{"formula": "Ta15Rb2O32", "sg": "R-3, rhombohedral", "xc": "r2SCAN, from the Fermi surface", "mean plasma frequency [eV]": 0.39}